Computed values

CrO in C2
functional: r²SCAN+U
formation energy: -1.75 eV per atom

Al3PS3 in Cm
functional: optB86b-vdW
formation energy: -0.98 eV per atom

KrXe in Fm-3m
functional: GGA-PBE
formation energy: -0.02 eV per atom

YGa3Sc6N10 in Pm
functional: PET-MAD-S 1.6 (machine-learned potential)
formation energy: -1.52 eV per atom

BaCeNaO6Sb in F-43m
functional: r²SCAN+rVV10
formation energy: -2.67 eV per atom

perovskite CaPdH3 in Pm-3m
functional: GGA-PBE
formation energy: -0.51 eV per atom

MgZnSSe in R3m
functional: PET-OMAD-S (machine-learned potential)
formation energy: -0.98 eV per atom

CaCdO2 in Pmmm
functional: HSE
formation energy: -2.03 eV per atom

AgMg4Tl3 in Im-3m
functional: PET-OMAD-S (machine-learned potential)
formation energy: -0.08 eV per atom

Co3Ni7Si2 in P-3m1
functional: r²SCAN
formation energy: -0.21 eV per atom

BiKLi2 in Pmmn
functional: r²SCAN
formation energy: -0.61 eV per atom

FeIr5Mn3Sc in I41md
functional: r²SCAN
formation energy: -0.46 eV per atom